{"compound": "CaNi2Ge2", "space_group": "I4/mmm", "system": "Ge_Ni + Ni_Ge antisite pair, charge: 0", "method": "r²SCAN", "energy to exchange two nearby atoms [eV]": 1.70}
{"compound": "SrSn3", "space_group": "R-3m", "system": "Sn_Sr + Sr_Sn antisite pair, charge: 0", "method": "r²SCAN", "energy to exchange two nearby atoms [eV]": 1.38}
{"compound": "Sc5Rh2In4", "space_group": "Pbam", "system": "In_Rh + Rh_In antisite pair, charge: 0", "method": "r²SCAN", "energy to exchange two nearby atoms [eV]": 1.33}
{"compound": "CsCl-type VRu", "system": "Ru/V site exchange, charge: 0", "method": "r²SCAN", "energy to exchange two nearby atoms [eV]": 0.80}
{"compound": "SrCaMgAs2", "space_group": "Cmc21", "system": "Ca_Sr + Sr_Ca antisite pair, charge: 0", "method": "r2SCAN+rVV10", "energy to exchange two nearby atoms [eV]": 0.46}
{"compound": "MgCdS2", "space_group": "R3m", "system": "Cd_Mg + Mg_Cd antisite pair, charge: 0", "method": "r²SCAN", "energy to exchange two nearby atoms [eV]": -0.05}
{"compound": "PbTi3O7", "space_group": "P21/m", "system": "Pb and Ti on each other's sites, charge: 0", "method": "r²SCAN", "remark": "ends as another defect, in which an exchanged atom lies far from the site that it was given", "energy to exchange two nearby atoms [eV]": 2.01}
{"compound": "Ta2Te3", "space_group": "C2/m", "system": "Ta_Te + Te_Ta antisite pair, charge: 0", "method": "r2SCAN+rVV10", "energy to exchange two nearby atoms [eV]": 4.50}